First-principles data

[revTPSS] PbSn₂In₃Sb₃ in R3 (remark: doubtful: it includes the strain energy of another functional's geometry): mixing enthalpy with respect to P3m1 InSnSb and P3m1 InPbSb = 2.482 meV/atom